formula, space group, method, cell volume V [Å³], number of formula units Z, volume per atom [Å³]
RhGa3, P42/mnm, hybrid DFT (HSE06), 277.4, 4, 17.34